Computed values

B1 RbH was studied in DFT-PBE, where its cell volume (Z = 4) equals 221.7 Å³ and its volume per atom equals 27.71 Å³.

Within SevenNet-l3i5 (machine-learned potential), Nb₆CoCu [No. 200] is found to have a cell volume (8 atoms) of 134.3 Å³ and a volume per atom of 16.79 Å³.

TiAl₈ [No. 139] was studied in DFT-r2SCAN, where its cell volume equals 286.6 Å³, its number of formula units Z equals 2 and its volume per atom equals 15.92 Å³.

perovskite EuNiO₃ [No. 62] was studied in r2SCAN+U, where its cell volume (20 atoms) equals 217.4 Å³.

Within PET-OMAD-S (machine-learned potential), Na₄H₃F [No. 221] is found to have a cell volume of 106.9 Å³ and a number of formula units Z of 1.

Within DFT-r2SCAN, Fe₅Co₆Ge [No. 71] is found to have a cell volume (Z = 2) of 277.0 Å³.

Within DFT-r2SCAN, MgPtF₆ [No. 148] is found to have a cell volume (hexagonal axes) of 294.2 Å³ and a number of formula units Z of 3.

Within r2SCAN+D3(BJ)+SOC, Zr₂Ir [No. 139] is found to have a cell volume of 113.9 Å³, a number of atoms in the cell of 6 and a volume per atom of 18.99 Å³.

Within DFT-r2SCAN, Tb3Mn3Ga2Si [P-62m] is found to have a cell volume (Z = 1) of 181.9 Å³.

HgTe [No. 194] was studied in DFT-r2SCAN, where its cell volume equals 115.4 Å³ and its number of formula units Z equals 2.

InGaSe₂ [No. 6] was studied in PBE+D3(BJ), where its cell volume equals 214.0 Å³ and its number of atoms in the cell equals 8.

PtAu2Cl4 [C2/m] was studied in r2SCAN+D4, where its cell volume (14 atoms) equals 336.7 Å³.

Within DFT-r2SCAN, LaMgBeH₇ [No. 1] is found to have a cell volume of 97.30 Å³ and a number of formula units Z of 1.

CoNi₂In₃ [No. 123] was studied in PET-OMat-S (machine-learned potential), where its cell volume (6 atoms) equals 93.06 Å³.

B2Te5 [I4/m] was studied in PW91, where its cell volume (Z = 2) equals 383.7 Å³.

ullmannite-type PdSbS [No. 198] was studied in DFT-r2SCAN, where its cell volume equals 243.4 Å³ and its number of formula units Z equals 4.

GaSb [No. 205] was studied in DFT-PBEsol, where its cell volume equals 416.0 Å³ and its number of atoms in the cell equals 16.

CoNi₃Ge₂ [No. 2] was studied in DFT-r2SCAN, where its cell volume (12 atoms) equals 143.6 Å³.

GeV₂O₇ [No. 14] was studied in r2SCAN+rVV10, where its cell volume equals 394.0 Å³ and its number of formula units Z equals 4.

Within r2SCANh+SOC, InGa₃P₂Sb₂ [No. 115] is found to have a cell volume (8 atoms) of 204.6 Å³.

Within DFT-r2SCAN, Sr₂Mg₃Ag₂ [No. 12] is found to have a cell volume of 384.9 Å³, a number of formula units Z of 2 and a volume per atom of 27.49 Å³.

BaPd₂Sn₂ [No. 129] was studied in DFT-r2SCAN, where its cell volume (Z = 2) equals 245.4 Å³ and its volume per atom equals 24.54 Å³.

NdTh₂As₃ [No. 71] was studied in r2SCAN+rVV10, where its cell volume (Z = 2) equals 323.9 Å³.

Zr4Ag3Pt5Sn4 [P-43m] was studied in PET-OMat-S (machine-learned potential), where its cell volume equals 305.2 Å³, its number of atoms in the cell equals 16 and its volume per atom equals 19.08 Å³.

Within PET-MAD-S 1.6 (machine-learned potential), In₇P₆As [No. 160] is found to have a cell volume (hexagonal axes) of 1096 Å³ and a number of atoms in the cell of 42.

TiGeN₂O [No. 9] was studied in MACE-MPA-0 (machine-learned potential), where its cell volume equals 317.4 Å³ and its number of formula units Z equals 4.

Within PBE+D3(BJ), InGaAlP₃ [No. 44] is found to have a cell volume of 263.9 Å³, a number of atoms in the cell of 12 and a volume per atom of 21.99 Å³.

Within DFT-r2SCAN, Hf₂S₃ [No. 12] is found to have a cell volume (20 atoms) of 394.8 Å³.

Within EAM (force field), NiMo [No. 221] is found to have a cell volume of 27.49 Å³, a number of formula units Z of 1 and a volume per atom of 13.75 Å³.

Within DFT-r2SCAN, Tl2Cd3F8 [C2/m] is found to have a cell volume (26 atoms) of 498.4 Å³.

Within r2SCAN+rVV10, TiV₄Mo [No. 65] is found to have a cell volume (Z = 2) of 169.0 Å³.

Ir₂InP₂ [No. 139] was studied in r2SCAN+rVV10, where its cell volume equals 195.2 Å³, its number of atoms in the cell equals 10 and its volume per atom equals 19.52 Å³.